Al2CuPt (P4/mmm); DFT-PBEsol; theoretical E_gap 0.00 eV
B4P3N (P-43m); GW (G0W0 from PBE); theoretical E_gap 1.36 eV
zinc-blende CdSe (F-43m), -0.8% biaxial strain in the (001) plane; HSE06@PBE; theoretical E_gap 1.36 eV [measured: unstrained CdSe (zincblende, F-43m): band gap 1.67 eV]
gamma-palladium chloride; DFT-HSE06; theoretical E_gap 2.09 eV
HgLuKTe3 (Cmcm); DFT-HSE06; theoretical E_gap 1.60 eV
Ge2STe (R3m), -0.5% (0001) biaxial strain; PBE0@PBE; theoretical E_gap 1.28 eV
BiScO2Se (Cmcm); DFT-HSE06; theoretical E_gap 1.77 eV
TiOSe (R-3m); DFT-HSE06; theoretical E_gap 0.80 eV
W2BaLi2O8 (P321); an optimally tuned hybrid with spin-orbit coupling; theoretical E_gap 8.29 eV
MgAuAs (P4/nmm); DFT-HSE06; theoretical E_gap 0.00 eV
ZrC2 (P6/mmm); DFT-PBE; theoretical E_gap 0.00 eV
SnCuNi (P3m1); DFT-r2SCAN; theoretical E_gap 0.00 eV